DFT results

Q: What does r2SCAN+rVV10 give for glassy Sb59Se41 (remark: a learned potential made the glass)?
A: The density is 5.546 g/cm³, the Young's modulus is 22.497 GPa, the mean coordination is 2.733, the mean bond length is 2.745 Å and the formation energy is -0.064 eV/atom.

Task: estimate the r2SCAN+rVV10 result for Sr4AlSb4 in P42/nmc.
Answer: bulk modulus 38 GPa

Task: estimate the r²SCAN result for KSnP in P3m1, no. 156 (remark: doubtful).
Answer: mean electron mass 0.15 m_e

Q: What does r²SCAN give for CaSb10O10S6 in C2/c?
A: The energy of formation is -1.2 eV/atom.

Task: estimate the r²SCAN result for Cs3PtO4 in I4/mmm, no. 139.
Answer: density of states within about 0.2 eV of the Fermi level 1.472 states/eV per atom

Task: estimate the r2SCAN+rVV10 result for PdIn6Sn2 in Amm2, no. 38.
Answer: shear modulus 13 GPa and Young's modulus 37 GPa

Q: What does r²SCAN give for Ti4CuZn5 in P4/mmm?
A: The wavelength (dip in reflectance) is 520 nm and the reflectance (dip in reflectance) is 48 %.

Q: What does PET-OMATPES (a learned potential that was trained on r2SCAN), at its own relaxed structure and not DFT's give for AlB2-type MgB2?
A: The energy of formation is -0.2 eV/atom.
Measurements on it find a formation enthalpy of -13.3 kcal/mol (298 K).

Q: What does GGA-PBEsol give for CoFe8Pt3 in P2/m?
A: The energy of formation is 0.0 eV/atom.

Task: estimate the r2SCAN+rVV10 result for Ir2Si3Te3 in R-3, no. 148.
Answer: shear modulus 78 GPa and Young's modulus 192 GPa

Task: estimate the r2SCAN+U+rVV10 result for NiAl2Cl8 in C2/c, no. 15 (at 300 K).
Answer: lattice thermal conductivity within one 100 nm grain (a) 0.87 W/(m K), lattice thermal conductivity within one 100 nm grain (b) 0.46 W/(m K) and lattice thermal conductivity within one 100 nm grain (c) 1.5 W/(m K)

Task: estimate the r²SCAN result for AgAlSeS in Cc.
Answer: energy above hull 4 meV/atom, cohesive energy 3.81 eV/atom and density 4.47 g/cm³